Computed values

We ran r2SCAN with independent particles and LDA's gap, at 589 nm on Ba2ZnH6 in Fm-3m (gap: own, wavelength: 589, thickness: 500) and found that its optical constant n at 589 nm is 2.72 and its Δn(589 nm) is 0.000.
We ran PBE with independent particles and HSE06's gap, at 589 nm on NbSr2N3 in #36 (gap: HSE06, wavelength: 589, thickness: 500) and found that its optical constant n at 589 nm is 2.46 and its Δn(589 nm) is 0.093.
When AlTh2TaO8 in P2 is calculated with r2SCAN with independent particles and HSE06's gap, at 589 nm, the optical constant n at 589 nm is 2.06.
When Hf3ThO8 in #111 is calculated with r2SCAN with independent particles and HSE06's gap, at 589 nm, the optical constant n at 589 nm is 2.12.